First-principles data

Formula  Space group  Theory  Result
SrSiN2  No. 187  rev-vdW-DF2  volume of the unit cell (Z = 1) 84.10 Å³; volume per atom 21.02 Å³
platinum monogermanide  No. 44  rev-vdW-DF2  volume of the unit cell 313.4 Å³; number of formula units Z 8
PZT 50/50  No. 123  DFT (LDA)  volume of the unit cell 128.3 Å³; number of atoms in the cell 10
Cd3ZnS4  No. 156  Stillinger-Weber (force field)  volume of the unit cell 187.4 Å³; number of atoms in the cell 8
Mg2Cd3Te5  R-3m  DFT-r2SCAN  volume of the unit cell (hexagonal axes) 824.0 Å³; number of atoms in the cell 30; volume per atom 27.47 Å³
PdInGa  No. 216  DFT-PBEsol  volume of the unit cell 232.4 Å³; number of atoms in the cell 12
Au2In2Bi  No. 156  DFT-r2SCAN  volume of the unit cell 127.1 Å³; number of formula units Z 1
NaIn2I3  No. 71  DFT-HSE06  volume of the unit cell 486.8 Å³; number of atoms in the cell 12
GaAlNAs  No. 156  DFT-PBE  volume of the unit cell (Z = 1) 66.74 Å³
YAl2Ge2  No. 164  DFT-PBE  volume of the unit cell 105.9 Å³; number of atoms in the cell 5
alpha-lanthanum scandium borate  -  DFT-r2SCAN  volume of the unit cell (Z = 4) 889.6 Å³
HfSiP2  No. 6  DFT-PBEsol  volume of the unit cell (Z = 1) 64.35 Å³
Mg9Cu2Al3Si7  No. 174  DFT-r2SCAN  volume of the unit cell (21 atoms) 372.3 Å³
Zr3SbN  Cmcm  DFT-r2SCAN  volume of the unit cell (Z = 4) 364.4 Å³
titanium dioxide  No. 180  SevenNet-l3i5 (machine-learned potential)  volume of the unit cell 181.9 Å³; number of formula units Z 3
ReB2C  No. 12  DFT-r2SCAN  volume of the unit cell (24 atoms) 218.6 Å³; volume per atom 9.110 Å³